Computed values

compound, space group, case, theory, remark, volume [Å³/atom]
rhombohedral MgZnSSe, R3m, -2% equibiaxial strain in (10-10), CHGNet 0.3.0+D3(BJ) (machine-learned potential), -, 22.3
CaMgZn2Al, I-4m2, -, PET-MAD-S 1.6 (machine-learned potential), -, 20.5
hexagonal V4In3, P6/mmm, -, optB88-vdW, not the ground state; doubtful, 17.6
Ga2Al4S9, Cmc21, -, r2SCAN meta-GGA, -, 20.3